Calculated properties

1. rhombohedral SnSrO2 (R3m, #160): GGA-PBE volume of the conventional unit cell (hexagonal axes) 233.1 Å³, number of atoms in the cell 12
2. LiMg7Hg7TcSe8S8 (Pm): r2SCANh unit cell volume 811.2 Å³, number of atoms in the cell 32
3. trigonal NbAgSrO4 (P3, #143): r²SCAN volume of the unit cell (21 atoms) 307.0 Å³
4. InGa2N3 (P3m1): GGA-PBEsol volume of the conventional unit cell (6 atoms) 76.23 Å³
5. LiAlO2 (P41212): rigid-ion Morse (force field) unit cell volume (Z = 4) 160.3 Å³
6. tetragonal Al3Rh2Fe (P4/mmm, #123): GGA-PBEsol unit cell volume (Z = 1) 75.25 Å³, volume per atom 12.54 Å³
7. willemite-II Si3N4 (I-43d): r²SCAN unit-cell volume (Z = 4) 267.4 Å³, volume per atom 9.550 Å³
8. monoclinic GdAsO3 (P21/c, #14): PBE+U unit cell volume (20 atoms) 296.2 Å³
9. rhombohedral rubidium lead trichloride (R-3, #148): r²SCAN unit cell volume (hexagonal axes, 30 atoms) 1093 Å³, volume per atom 36.44 Å³
10. trigonal PbB2O3F2 (P31m, #157): r²SCAN unit cell volume 83.68 Å³, number of atoms in the cell 8
11. Lu (P63/mmc): PBE+D3 unit-cell volume (2 atoms) 55.64 Å³
12. CaNi2Sb2 (P4/nmm): GGA-PBEsol cell volume 193.5 Å³, number of formula units Z 2
13. Ag47RhS24 (Amm2): r2SCANh conventional cell volume (144 atoms) 2962 Å³
14. tetragonal CdPb6S7 (I4/mmm, #139): r2SCAN-L unit cell volume (28 atoms) 730.6 Å³, volume per atom 26.09 Å³
15. tetragonal ordered KCl0.5Br0.5 (P4/mmm, #123): SCAN+rVV10 unit cell volume 130.5 Å³, number of atoms in the cell 4
16. Co2Si-type dinickel germanide: r²SCAN cell volume 138.7 Å³, number of formula units Z 4